Cs2AgBiCl6 double perovskite (Fm-3m) was studied in r2SCAN+rVV10, where its conventional cell volume equals 1232 Å³ and its number of formula units Z equals 4. CrLiGe₂O₆ pyroxene was studied in PBEsol, at 300 K with vibrations, on the crystal relaxed again in that, where its conventional cell volume equals 436.8 Å³ and its number of atoms in the cell equals 40. Mn₂ZnSe₄ (Fd3̄m) was studied in r2SCAN, where its conventional cell volume (56 atoms) equals 1210 Å³. PtLa (Fm3̄m) was studied in rev-vdW-DF2, where its conventional cell volume (8 atoms) equals 218.9 Å³. Within PBEsol, HfIn₂Cl₂Br₄ (C2/m) is found to have a conventional cell volume of 533.4 Å³, a number of formula units Z of 2 and a volume per atom of 29.63 Å³. Ga₂PtCoTe₆ (P2/m) was studied in r2SCAN+rVV10, where its conventional cell volume (Z = 8) equals 2098 Å³ and its volume per atom equals 26.22 Å³. Within r2SCAN, CuBi₂Sr₂O₆ (Bi2201) (I4/mmm) is found to have a conventional cell volume of 337.5 Å³ and a number of formula units Z of 2. Within HSEsol, La2NiCu3 (Pmm2) is found to have a conventional cell volume of 119.0 Å³, a number of atoms in the cell of 6 and a volume per atom of 19.83 Å³. Fe13Sb3 (Pm-3m) was studied in r2SCAN, where its conventional cell volume (16 atoms) equals 213.8 Å³. Within mBEEF, CaCdAl8O14 (C2) is found to have a conventional cell volume of 594.4 Å³, a number of formula units Z of 2 and a volume per atom of 12.38 Å³. Within SevenNet-0 (machine-learned potential), TlBi₂O₄F (C2/m) is found to have a conventional cell volume (Z = 2) of 241.4 Å³. CoCaTeO₆ (Cc) was studied in r2SCAN+U, where its conventional cell volume (Z = 4) equals 439.6 Å³. VRhGe (F-43m) was studied in optB86b-vdW, where its conventional cell volume (12 atoms) equals 192.6 Å³. Co₁₂Li₂P₇ (P6̄) was studied in PBE, where its conventional cell volume equals 236.7 Å³ and its number of atoms in the cell equals 21. Within PBE, Ba2Mn2Sb3Bi (Immm) is found to have a conventional cell volume of 501.1 Å³ and a number of formula units Z of 2. KIO₃ (potassium iodate) (P6₃) was studied in PET-OMat-S (machine-learned potential), where its conventional cell volume equals 258.4 Å³ and its number of formula units Z equals 2.